According to r²SCAN, Be2 P2 Zr1 (P3̄m1) has a cell volume V of 70.40 Å³ and a number of atoms in the cell of 5. At the r2SCAN+U level, Co2 Fe3 K5 O10 (I4̄) shows a cell volume V of 1226 Å³ and a number of formula units Z of 4.